| compound | symmetry | functional | result |
|---|---|---|---|
| NbCoB2 | Pnma | r2SCAN+SOC | μ$_{orb}$ of Co (spins ∥ b) 0.036 μ_B; Co orbital moment for magnetization along the c axis 0.048 μ_B |
| TiMnRu2 | P4/mmm | r2SCAN+SOC | Ti orbital moment for magnetization along the c axis -0.004 μ_B; orbital moment of Ti for a-axis magnetisation -0.004 μ_B |
| Mn$_3$CoAs$_2$ | P$\bar{4}$m2 | r2SCAN+SOC | Co orbital moment for magnetization along the c axis 0.048 μ_B; orbital moment of Co for a-axis magnetisation 0.073 μ_B |
| monoclinic chromium trichloride | - | r2SCAN+SOC | μ$_{orb}$ of Cr (spins ∥ b) -0.017 μ_B |
| Heusler Ni$_2$MnSn | - | r2SCAN+SOC | orbital moment of Ni for a-axis magnetisation 0.019 μ_B; orbital moment of Mn for a-axis magnetisation 0.013 μ_B |